r2SCAN meta-GGA predicts that BiInTaO6 [P42nm] has a cell volume V of 238.3 Å³ and a number of atoms in the cell of 18.
PET-OMAD-S (machine-learned potential) predicts that ZnGa4P4S [R3m] has a cell volume V (hexagonal axes, 30 atoms) of 599.4 Å³ and a volume per atom of 19.98 Å³.